GaScSb₂ [R3m, #160]; r2SCAN+rVV10; cell volume V (hexagonal axes, 72 atoms): 1933 Å³
HfZr2N [Cmc21]; r2SCAN; cell volume V (Z = 4): 286.4 Å³
Al₃InSb₂P₂ [P3m1, #156]; MS2; cell volume V (8 atoms): 207.9 Å³
SnCd₈Si₃O₁₆ [C222, #21]; HSE06; cell volume V (56 atoms): 735.3 Å³
SrBaSbI [R3m, #160]; rev-vdW-DF2; cell volume V (hexagonal axes, 12 atoms): 517.3 Å³; volume per atom: 43.11 Å³
GaSbP₂ [P4̄m2, #115]; PBEsol; cell volume V (Z = 1): 96.86 Å³; volume per atom: 24.22 Å³
B2 RhY [Pm3̄m, #221]; r2SCAN+rVV10; cell volume V (Z = 1): 39.38 Å³
TiGeO₄ [C2/m, #12]; rigid-ion Morse (force field); cell volume V (Z = 4): 259.0 Å³
ScMo2Cr [P2/m]; PBE; cell volume V: 63.22 Å³; number of atoms in the cell: 4
CO₁₄ [R3̄m, #166]; rVV10 (remark: doubtful: two programs disagree under rVV10); cell volume V (hexagonal axes): 561.7 Å³; number of formula units Z: 3
Y20Hf9N32 [R32]; HSE06; cell volume V (hexagonal axes): 2588 Å³; number of formula units Z: 3
PdBaS₃ [P6₃/mmc, #194]; PBEsol; cell volume V: 220.7 Å³; number of atoms in the cell: 10
Sn₃Ge₇ [R3m, #160]; PBE; cell volume V (hexagonal axes): 828.9 Å³; number of formula units Z: 3
HgTe [F-43m]; PBEsol; cell volume V (8 atoms): 275.9 Å³
delafossite CoPdO₂; PBE; cell volume V (hexagonal axes, 12 atoms): 127.7 Å³
Mg2CdZnS4 [P4mm]; PBEsol; cell volume V: 141.6 Å³; number of atoms in the cell: 8; volume per atom: 17.70 Å³
Sr2TaN3 [C2/c]; r2SCAN; cell volume V (48 atoms): 853.2 Å³
SnZnMgO₄ [Imma, #74]; r2SCAN; cell volume V (Z = 4): 320.8 Å³; volume per atom: 11.46 Å³
Nb₂Ti₂Si₃Ge [Pmm2, #25]; PET-OMAD-S (machine-learned potential) (remark: doubtful: this method may have relaxed the cell to another structure than the given one); cell volume V (8 atoms): 123.7 Å³
L12 Ni3Fe [Pm-3m]; r2SCAN; cell volume V: 43.39 Å³; number of formula units Z: 1
Pb₅SiC₂ [R3m, #160]; PET-OMat-S (machine-learned potential); cell volume V (hexagonal axes): 622.5 Å³; number of formula units Z: 3
AlGa₂P₃ [C222, #21]; PBEsol; cell volume V (Z = 4): 485.7 Å³; volume per atom: 20.24 Å³
Fe₃Mn₁₃ [Amm2, #38]; r2SCAN; cell volume V (32 atoms): 431.4 Å³; volume per atom: 13.48 Å³
NbMnCa₂O₆ [P4/mmm, #123]; CHGNet 0.3.0 (machine-learned potential); cell volume V (Z = 1): 127.0 Å³